DFT results

Within DFT-r2SCAN, Co₆Hf₄CdMg₃ in Pm, no. 6 is found to have a unit cell volume of 224.0 Å³ and a number of formula units Z of 1. CrScC₂ in Pnma, no. 62 was studied in DFT-PBEsol, where its unit cell volume equals 161.0 Å³, its number of atoms in the cell equals 16 and its volume per atom equals 10.06 Å³. Within SevenNet-l3i5 (machine-learned potential), Bi₄TiZr₃ in P3m1, no. 156 is found to have a unit cell volume of 206.3 Å³, a number of formula units Z of 1 and a volume per atom of 25.79 Å³. Within DFT-PBEsol, Ag₃Pt₄Pd in Amm2, no. 38 is found to have a unit cell volume (16 atoms) of 247.0 Å³. Within DFT-r2SCAN, orthorhombic lanthanum iron oxide in Pnma, no. 62 is found to have a unit cell volume of 246.0 Å³, a number of atoms in the cell of 20 and a volume per atom of 12.30 Å³. Within MACE-MPA-0 (machine-learned potential), SnNbPb₂O₆ in P4/mmm, no. 123 is found to have a unit cell volume of 140.3 Å³ and a number of formula units Z of 1. Within DFT-PBEsol, VBaO₂H in P4/mmm, no. 123 is found to have a unit cell volume (5 atoms) of 60.07 Å³ and a volume per atom of 12.01 Å³. Within DFT-r2SCAN, NbSi₅C₆ in P3m1, no. 156 is found to have a unit cell volume of 131.8 Å³ and a number of formula units Z of 1. Zr₂SnTe₆ in P3̄m1, no. 164 was studied in rev-vdW-DF2, where its unit cell volume (9 atoms) equals 277.1 Å³ and its volume per atom equals 30.79 Å³. CsS3 in P-1 was studied in DFT-PBE, where its unit cell volume equals 551.5 Å³ and its number of atoms in the cell equals 16. Within PET-OMat-S (machine-learned potential), Zn₂Ru₂CaB in P4/mmm, no. 123 is found to have a unit cell volume (Z = 1) of 97.08 Å³. FeYSi in P4/nmm, no. 129 was studied in DFT-PBEsol, where its unit cell volume equals 102.8 Å³, its number of formula units Z equals 2 and its volume per atom equals 17.13 Å³. Within DFT-r2SCAN, Ba₄N₂FBr in C2/m, no. 12 is found to have a unit cell volume (16 atoms) of 415.4 Å³. Within PET-OMAD-S (machine-learned potential), InAg₂Cu₂ in Cm, no. 8 (remark: doubtful: it relaxed to a cell whose proportions differ from the given one's by over 8%) is found to have a unit cell volume (10 atoms) of 153.7 Å³. V₅Ge in Cmmm, no. 65 was studied in DFT-PBEsol, where its unit cell volume equals 157.7 Å³ and its number of atoms in the cell equals 12. Ni₄Pd₄Co in I4/mmm, no. 139 was studied in PET-OMat-S (machine-learned potential), where its unit cell volume equals 233.5 Å³, its number of atoms in the cell equals 18 and its volume per atom equals 12.97 Å³.